Simulation summary

r²SCAN+Gutzwiller gives Al3 Mn1 in I4/mmm, #139 a ratio of the Gutzwiller effective mass to the band mass of 1.20, a γ per f.u. (Gutzwiller) of 15.4 mJ/(mol K²) and a r.m.s. on-site magnetic moment per Cartesian component at the largest-moment site (Gutzwiller method) of 1.82 Bohr magnetons.